With r2SCAN, we obtain for AsOSrZn (P$\bar{3}$m1) a band gap energy E$_{g}$ at T = 300 K (r2SCAN) of 0.20 eV.